Calculated properties

With r2SCAN+rVV10 with HSE06 band edges, we obtain for Sn on In's site in AgIn2SbTe2 (space group Cmc21) (in the growth that favours it most) a formation energy with Fermi level at valence band top (charge +1) of 0.49 eV, a formation energy with Fermi level at valence band top (charge 0) of 0.75 eV and a formation energy with Fermi level at valence band top (charge -1) of 1.06 eV.